DFT results

formula  symmetry  theory  elastic constant (C11) [GPa]  elastic constant (C12) [GPa]  elastic constant (C13) [GPa]  elastic constant (C33) [GPa]  elastic constant (C44) [GPa]
Sc-Ru-Ga-Sn compound Sc3RuGa3Sn2  P-62m, No. 189  DFT-r2SCAN  127  58.0  58.3  166  62.6